Simulation summary

Calculations on Zr4Ga2CN (P-3m1) with r2SCAN yield a colour parameter L* of 77, an a* of 0.00, a CIELAB b* of 0.00 and a CIELAB chroma of 1.
With r2SCAN, we obtain for Sc2MgGa9 (No. 123) a colour parameter L* of 90, an a* of -1, a CIELAB b* of 0.00 and a CIELAB chroma of 1.
Calculations on Tm3Cu4Sn4 (C2/m) with r2SCAN yield a colour parameter L* of 76, an a* of -2, a CIELAB b* of -2 and a CIELAB chroma of 2.
With r2SCAN, we obtain for Mg6CuAg5 (Cmmm) a colour parameter L* of 90, an a* of -6, a CIELAB b* of -5 and a CIELAB chroma of 7.
With r2SCAN, we obtain for tau-boride Zr2Ni21B6 a colour parameter L* of 78, an a* of -1, a CIELAB b* of 2 and a CIELAB chroma of 3.
With r²SCAN+rVV10, we obtain for Y8Te3Se3S (No. 166) a colour parameter L* of 74, an a* of 1, a CIELAB b* of 10 and a CIELAB chroma of 10.
Calculations on Sc2Au2Sn (No. 127) with r2SCAN yield a colour parameter L* of 81, an a* of 0.00, a CIELAB b* of 1 and a CIELAB chroma of 1.
Calculations on LaAu4 (I4/mmm) with r2SCAN yield a colour parameter L* of 82, an a* of 2, a CIELAB b* of 19 and a CIELAB chroma of 20.
Calculations on Ba2MgIn2Sb4 (No. 12) with r²SCAN+rVV10 yield a colour parameter L* of 72, an a* of -3, a CIELAB b* of -2 and a CIELAB chroma of 4.
Calculations on HfZrCu2Ge4 (No. 99) with r2SCAN yield a colour parameter L* of 79, an a* of -3, a CIELAB b* of 6 and a CIELAB chroma of 6.
Calculations on ScVFe2 (P4/mmm) with r2SCAN yield a colour parameter L* of 78, an a* of 1, a CIELAB b* of 1 and a CIELAB chroma of 1.
With r2SCAN, we obtain for Hf4CuInN2 (No. 187) a colour parameter L* of 75, an a* of 5, a CIELAB b* of 0.00 and a CIELAB chroma of 5.